We ran r2SCAN+rVV10 with HSE06 band edges on F-43m InAs(110) on I-43d Bi4Si3O12(110) and found that its VBO (InAs relative to Bi4Si3O12) is 2.60 eV and its CBO (InAs relative to Bi4Si3O12) is -1.95 eV.
When monoclinic Y6PTe5 [#12] is calculated with r2SCAN+rVV10, the intraband plasma frequency is 2.33 eV, the RMS Fermi velocity is 3.43 ×10⁵ m/s, the product of resistivity and mean free path is 33.0 ×10⁻¹⁶ Ω m², the lowest plasma frequency ωp is 2.13 eV, the maximum plasma energy ħω_p is 2.62 eV and the resistivity × MFP along the best axis is 26.9 ×10⁻¹⁶ Ω m².
We ran OFR2 on tetragonal CaAgBr4 [#140] and found that its computed band-gap energy is 0.00 eV.
When cisplatin (dichlorodiammineplatinum(II)) is calculated with hybrid DFT (HSE06), the computed band-gap energy is 3.17 eV.
When La3Au2O [C2/c] is calculated with DFT (r2SCAN), the density of states at the Fermi energy is 0.71 per eV per atom.
When orthorhombic Sc3TiTa [#62] is calculated with r2SCAN, from the Fermi surface, the average plasma frequency ωp is 1.47 eV.
When Y2Fe17C3 [R-3m] is calculated with DFT (r2SCAN), the magnetic moment on the yttrium atom is -0.12 μB and the magnetic moment on the carbon atom is -0.13 μB.
When ScMn4Al8 [I4/mmm] is calculated with DFT (r2SCAN), the bandwidth of hyperbolic dispersion is 0.00 eV and the average imaginary part of the interband relative permittivity (800–2500 nm) is 42.